CsKNa$_{2}$Te$_{2}$ (No. 164), (10$\bar{1}$0) slab, 9.3 Å thick; mBEEF; CBM depth below vacuum 2.5 eV
C$_{13}$H$_{12}$ClN$_{3}$O$_{4}$ (No. 15); r²SCAN+rVV10 shifted to the HSE06 gap; n$_{c}$(589 nm) 1.57; b-axis refractive index at 589 nm 1.93; n(589 nm) for E ⊥ bc 3.18
KNaP$_{3}$ (No. 69); r²SCAN shifted to the HSE06 gap; n$_{a}$(589 nm) 3.71; b-axis refractive index at 589 nm 2.80; n$_{c}$(589 nm) 4.03
Cu3AsS4 (P-43m), Ge substituting for As, 1 in 4; r2SCAN meta-GGA; cell parameter a 5.249 Å; average nearest-neighbor distance at the 4-coordinate dopant site 2.266 Å; relative variation of the volume per atom -0.431 %
ZnVP2O7 (P-1); r²SCAN+U; depth of the other spin channel's band edge below the valence band maximum 3.15 eV; energy of the other spin channel's band edge above the conduction band minimum 0.10 eV
ScPo (No. 194); r2SCAN meta-GGA; ΔE$_{f}$ -1.0 eV/atom
AuAg$_{14}$Zn (No. 38), neutral zinc on the silver site (site 1 of 7), pure-element reservoirs, 32-atom supercell; vdW-DF2 (remark: doubtful: it includes the strain energy of another functional's geometry); defect formation energy -0.3 eV
Hf$_{3}$Co$_{8}$Zn (No. 160); r2SCAN meta-GGA; average volume per atom 13 Å³/atom
FeHfTaO6 (#102); r²SCAN+U; number of 3d electrons per iron atom in filled states 5.6; centroid of the occupied Fe 3d PDOS (E$_{VBM}$ = 0) -5.85 eV; number of 5d electrons per hafnium atom in filled states 1.6; centroid of the occupied Hf 5d PDOS (E$_{VBM}$ = 0) -3.53 eV; number of 5d electrons per tantalum atom in filled states 2.3; centroid of the occupied Ta 5d PDOS (E$_{VBM}$ = 0) -3.96 eV
berthierite (FeSb2S4) (Pnma); r²SCAN+D3 (remark: D3 may have made this false); spin magnetic moment of Fe 3.34 μB
Ba$_{2}$(NO$_{3}$)(OH)$_{3}$ (No. 189), holes; r²SCAN with spin–orbit coupling; maximum PF/τ at 300 K 13 ×10¹⁰ W/(m K² s); maximum PF/τ at 600 K 28 ×10¹⁰ W/(m K² s); maximum PF/τ at 900 K 35 ×10¹⁰ W/(m K² s)
Sm$_{3}$Au$_{3}$Bi$_{4}$ (No. 220), magnesium substitutional on samarium; r²SCAN+rVV10 with HSE06 band edges (remark: 4f levels left out); acceptor ionization energy (0/1-) 0.01 eV; charge-state transition level (0/1-) under the CBM 0.76 eV